GaO (space group P41212), O vacancy by r2SCAN with HSE06 band edges => FWHM at 300 K of the luminescence from electron capture by a centre of charge +2 0.67 eV